Computed values

| formula | space group | functional | mean energy of a set of vacancies [eV] |
|---|---|---|---|
| orthorhombic Hf2ZnAl5 | Pbam | r2SCAN | 0.93 |